DFT results

[hybrid DFT (HSE06)] cubic scandia, Al–vacancy defect pair (AlSc–VSc) (remark: the host may rearrange around Al_Sc–v_Sc(+2); the host may rearrange around v_Sc(+2); a lower state of v_Sc(+2) may be missing): binding energy of the complex (Fermi level at the host's own trapped hole's level, positive means attraction) = 0.31 eV